{"compound": "Cu3Mg2SbO6", "space_group": "R-3c, rhombohedral", "method": "DFT (PBEsol)", "volume [Å^3/atom]": 11.9}